DFT results

Compound & Symmetry & System & Functional & Remark & Result & measured \\
\hline
RuAl2 & I4/mmm & -1.5% uniaxial strain along [110] & HSEsol & - & energy relative to the unstrained cell 3.483 meV/atom; uniaxial stress, positive in tension -5.312 GPa & - \\
monoclinic WO3 & #14 & - & r2SCAN shifted to the HSE06 gap & - & refractive index at long wavelengths 2.25; electronic permittivity 5.07; refractive index at 589 nm 2.35; birefringence at long wavelengths 0.111; birefringence at 589 nm 0.150; Abbe number 17 & WO3 (amorphous): refractive index 2.5 (film, at 500 nm, effective index, CVD at 200 C on Si(111), as-deposited, possibly off-stoichiometric, ellipsometry); WO3 (phase not stated): electronic permittivity 5 (298 K, evaporated film) \\
PmCuPBr & R-3m & - & r2SCAN+rVV10 & 4f levels left out & energy above hull 3 meV/atom; density 5.80 g/cm³ & - \\
AgAlSnTe4 & I-4 & - & r2SCAN+rVV10 & - & vibrational free energy (50 K) 22 meV/atom; vibrational free energy (100 K) 14 meV/atom; vibrational free energy (200 K) -15 meV/atom; vibrational free energy (298 K) -55 meV/atom; vibrational free energy (600 K) -221 meV/atom; vibrational free energy (1000 K) -502 meV/atom & - \\
cubic Li2IrIn & #216 & - & r2SCAN + SOC & The undoped crystal's own electrons and holes change the coefficient by 10 μV/K or more up to 10²¹ per cm³ at 300 K, up to 10²¹ at 600 K and up to 10²¹ at 900 K, and the second set's often at heavier doping and lower temperature too. Those values, of which some even have their sign reversed, hang on the overlap, and on giving electrons and holes the same relaxation time. HSE06 gives these bands no gap & undoped Seebeck coefficient with scattering by density of states (300 K) -8 μV/K; undoped Seebeck coefficient with scattering by density of states (600 K) -15 μV/K; undoped Seebeck coefficient with scattering by density of states (900 K) -21 μV/K & - \\
CsMnOSe & P4/nmm & - & DFT-HSE06 & not the ground state & magnetic moment 1.00 μB/atom & - \\
MnZn6Ga2 & C2/m & - & DFT-r2SCAN & - & magnetic moment 0.00 μB/atom & - \\
monoclinic NaAg2SbBr8 & #10 & - & r2SCAN+rVV10 & - & mean Bader charge (Na) 0.87 e; mean Bader charge (Ag) 0.62 e; mean Bader charge (Sb) 1.57 e; mean Bader charge (Br) -0.46 e & - \\
hexagonal Ti2CdN & #194 & - & DFT-r2SCAN & - & formation energy -1.12 eV/atom & - \\
tetragonal HfAuGeSi & #129 & with the lattice vectors of HfCuGeSi & DFT-r2SCAN & - & density of states within about 0.2 eV of the Fermi level 0.347 states/eV per atom & - \\
zinc-blende GaSb & F-43m & - & GW (G0W0 from r2SCAN) & - & computed band gap 0.92 eV & band gap 0.7 eV (ZnS type, 298 K) \\
orthorhombic LaRu2GeN & #63 & neutral missing germanium atom, relative to the pure elements, supercell of 30 atoms & DFT-HSE06 & doubtful: it includes the strain energy of another functional's geometry & formation energy 4.50 eV & - \\
Pr2(HPO3)3·H2O & P21/c & Hf on Pr's site, site 4e at 0.09 0.21 0.46, in equilibrium with the phases into which the crystal would decompose & r2SCAN with HSE06 band edges & - & formation energy with Fermi level in mid gap 1.18 eV & - \\
tetragonal Ba2CaPt4In3 & #115 & - & DFT-r2SCAN & - & mean Bader charge (Ba) 1.31 e; mean Bader charge (Ca) 1.33 e; mean Bader charge (Pt) -1.30 e; mean Bader charge (In) 0.42 e & - \\
orthorhombic PTeCl9 & #46 & - & r2SCAN+rVV10 & - & bulk over shear modulus 2.17; longitudinal sound speed 2.91 km/s; transverse sound speed 1.56 km/s; mean sound speed 1.74 km/s; Debye temperature 171 K; minimum lattice thermal conductivity 0.37 W/(m K) & - \\
triclinic C12H20Cl8N2Ni3O2 & #2 & - & r2SCAN+rVV10 & - & magnetic moment 0.00 μB/atom & - \\
rhombohedral Cu3Ni3Te8 & #166 & - & DFT-r2SCAN & - & states at the Fermi level per eV per atom of its element (Cu 3d) 0.24; states at the Fermi level per eV per atom of its element (Ni 3d) 0.66; states at the Fermi level per eV per atom of its element (Te 5s) 0.030; states at the Fermi level per eV per atom of its element (Te 5p) 0.66 & - \\
rhombohedral Th4CSe3 & #166 & (01-15) slab & DFT-r2SCAN & - & surface energy 0.95 J/m2 & - \\
orthorhombic Nb14RhZn & #65 & - & DFT-r2SCAN & - & mean Bader basin volume (Nb) 17.3 Å³; mean Bader basin volume (Rh) 20.7 Å³; mean Bader basin volume (Zn) 16.0 Å³ & - \\
Mg2HgSe3 & Cc & - & r2SCAN+rVV10 & - & elastic constant (C44) 13.2 GPa; elastic constant (C55) 13.4 GPa; elastic constant (C66) 18.2 GPa; elastic constant (C15) 6.5 GPa; elastic constant (C25) -6.9 GPa; elastic constant (C35) -0.2 GPa & - \\
Tl2Pb2OsO6 & C2/m & - & DFT-r2SCAN & - & site moments (Os) 0.94 μB & - \\
CsTmCoS3 & Cmcm & - & DFT-r2SCAN & - & Neel temperature without 4f moments 73 K; mean field temperature without 4f moments 168 K; Curie Weiss temperature without 4f moments -184 K; magnon bandwidth 34 meV; fastest magnon speed 20 km/s & - \\
hexagonal Y3Mg3Ir2Pd & #189 & - & DFT-r2SCAN & - & resistivity times mean free path along worst axis 26.0 ×10⁻¹⁶ Ω m² & - \\
CsCl-type YTl & Pm-3m & - & DFT-r2SCAN & - & shear modulus 20.8 GPa; Young's modulus 55.9 GPa; Poisson ratio 0.35; density 9.00 g/cm³; hydrostatic bulk modulus 60.7 GPa; universal anisotropy index 2.2 & - \\